Compound, Space group, Case, Functional, Remark, Formation enthalpy [eV atom⁻¹], lab value
Y8Pt3AsTe4, R-3m, -, r2SCAN+rVV10, -, -1.48, -
Co2CrV3(PO4)6, P1, -, r2SCAN+U, -, -2.38, -
TaCo, P4/nmm, -, r2SCAN+rVV10, doubtful: it includes the strain energy of another functional's geometry, -0.08, -
LaSbTe3, Pnma, -, rev-vdW-DF2, -, -0.83, -
Nb3MoV8, P-4m2, -, PET-OMat-S (machine-learned potential), -, -0.06, -
La3TaO7, C222_1, -, DFT-PBEsol, -, -3.42, -
Ca8RhIn2, C2/m, -, DFT-r2SCAN, -, -0.35, -
HfTi2N3, C2/m, -, DFT-r2SCAN, -, -1.91, -
BaNpO4(OH)·H2O, P-1, -, r2SCAN+rVV10, -, -2.21, -
CsTa3O6(SeO3)2, P-3m1, -, r2SCAN+rVV10, -, -2.35, -
Cs3RbBr8, Cm, -, DFT-r2SCAN, -, -1.50, -
ScV2B6, P6/mmm, P6/mmm order with 42% unlike pairs, DFT-r2SCAN, -, -0.84, -
Pt3Au2Hg2Cd4, Cmmm, -, DFT-r2SCAN, -, -0.21, -
YAgS2, P2/m, -, DFT-HSE06, doubtful: it includes the strain energy of another functional's geometry, -1.53, -
Ca5Rh, Pnma, -, DFT-r2SCAN, -, -0.21, -
Ga3ZrCl7, Cm, -, r2SCAN+rVV10, -, -1.41, -
MgSc2ZrN4, P4/mmm, -, DFT-r2SCAN, -, -1.83, -
C16H8F4I2N2S, C2/c, -, r2SCAN+rVV10, -, -0.16, -
skutterudite FeAs3, -, -, DFT-r2SCAN, -, -0.08, -
LiCaCrF6, P-31c, -, r2SCAN+U, -, -3.51, -
Hg3IrO6, R-3c, -, DFT-r2SCAN, -, -0.46, -
Ba2SrPoO6, R-3, -, DFT-r2SCAN, -, -2.33, -
Hg7S2Se2Te3, R3m, -, PET-OMat-S+D3(BJ) (machine-learned potential), -, -0.11, -
Zr4Ir7Si6, Im-3m, -, DFT-r2SCAN, -, -1.08, -
Rb4Sr3UO8, R-3m, -, DFT-r2SCAN, -, -2.58, -
SrCu2Sb2, P4/nmm, -, DFT-r2SCAN, -, -0.50, -
CrRh4CuGa2, P4/mmm, -, DFT-r2SCAN, -, -0.48, -
HfZr2S3Se3, R3, -, HSE06+D3(BJ), doubtful: it includes the strain energy of another functional's geometry, -1.69, -
Be2V(PO4)2, P-3, -, r2SCAN+U, -, -2.71, -
CuTiO3, Ibca, -, r2SCAN+U, -, -2.25, -
MoO3, P-1, -, DFT-r2SCAN, -, -2.07, MoO3 (Pnma): formation enthalpy = -712 kJ/mol (298 K)
ScPd2Zn, Fm-3m, -, DFT-r2SCAN, -, -0.80, -